HSE06 gives monoclinic Ga4Al2AsP5 (Cm, no. 8) (remark: doubtful: it includes the strain energy of another functional's geometry) an alloy formation enthalpy from the Cmc21 parent compounds Ga2AlP3 and Ga2AlAs3 of 5.840 meV/atom.